{"formula": "monoclinic Ni5Pt2 intermetallic", "sg": "C2/m", "xc": "r²SCAN", "formation energy relative to the convex hull [meV/atom]": 17, "cohesive energy [eV/atom]": 5.02, "total DOS at the Fermi energy [per eV per atom]": 1.06, "bare Sommerfeld coefficient [mJ/(mol K²)]": 17.57, "D_calc [g/cc]": 13.45, "formation energy with SOC [eV/atom]": -0.076}